Calculated properties

Within PET-OMat-S (machine-learned potential), Au2ZnGeS4 in Pmn21 is found to have a cell volume of 374.8 Å³ and a number of atoms in the cell of 16.

Co2TiSi2 in I4/mmm was studied in DFT (PBEsol), where its unit-cell volume equals 124.6 Å³, its number of formula units Z equals 2 and its volume per atom equals 12.46 Å³.